tetragonal Rh<sub>4</sub>CuAl<sub>5</sub> (P4/mmm, No. 123) / SevenNet-0 (machine-learned potential) / unit cell volume (10 atoms): 134.8 Å³
tetragonal AgSc<sub>2</sub>AsSe<sub>2</sub> (I-4m2, No. 119) / PBEsol / unit cell volume: 321.9 Å³ / number of atoms in the cell: 12
rhombohedral Zn<sub>2</sub>SSe (R3m, No. 160) / PBE / unit cell volume (hexagonal axes): 262.3 Å³ / number of formula units Z: 3 / volume per atom: 21.86 Å³
cubic CrIr<sub>3</sub> (Pm-3m, No. 221) / BEEF-vdW / unit cell volume (4 atoms): 56.17 Å³ / volume per atom: 14.04 Å³
orthorhombic BaTi<sub>2</sub>N<sub>2</sub>Se<sub>2</sub> (Immm, No. 71) / r2SCAN / unit cell volume (Z = 2): 259.4 Å³
monoclinic InAlO<sub>3</sub> (Cm, No. 8) / PBE / unit cell volume: 237.1 Å³ / number of formula units Z: 4
V₃Mn₃YGe₆ (P6mm) / PET-OMat-S (machine-learned potential) / unit cell volume: 195.5 Å³ / number of formula units Z: 1
monoclinic CdAu<sub>3</sub>P<sub>6</sub> (C2, No. 5) / SevenNet-l3i5 (machine-learned potential) / unit cell volume: 403.0 Å³ / number of atoms in the cell: 20 / volume per atom: 20.15 Å³
monoclinic HfV<sub>2</sub>C<sub>3</sub> (C2/m, No. 12) / PBE / unit cell volume: 246.1 Å³ / number of atoms in the cell: 24 / volume per atom: 10.25 Å³
rhombohedral LaYS<sub>2</sub> (R-3m, No. 166) / r2SCAN / unit cell volume (hexagonal axes, Z = 3): 278.6 Å³
(SF3)(BF4) (P23) / r2SCAN+rVV10 / unit cell volume: 524.9 Å³ / number of formula units Z: 4 / volume per atom: 14.58 Å³
orthorhombic Mn<sub>2</sub>Ni<sub>4</sub>PtPd (Pmmm, No. 47) / HISS / unit cell volume: 111.1 Å³ / number of formula units Z: 1
orthorhombic Hf<sub>2</sub>TiV<sub>6</sub>Mn<sub>3</sub> (Immm, No. 71) / r2SCAN / unit cell volume (Z = 2): 337.0 Å³ / volume per atom: 14.04 Å³
cubic FeIrRhGe (F-43m, No. 216) / r2SCAN (remark: doubtful) / unit cell volume: 219.4 Å³ / number of formula units Z: 4
hcp Ar (P63/mmc) / PET-MAD-S 1.6+D3(BJ) (machine-learned potential) / unit cell volume (2 atoms): 74.09 Å³ / volume per atom: 37.04 Å³
Mg7S6Se (Imm2) / PET-OMat-S (machine-learned potential) / unit cell volume (28 atoms): 661.1 Å³